Formula	Space group	Method	RPA exfoliation energy [meV/Å^2]
trigonal Mg$_{2}$Al$_{2}$Se$_{5}$	No. 164	the RPA on parting layers (on PBEsol's orbitals, with r2SCAN+rVV10's spacing and relaxation)	10.1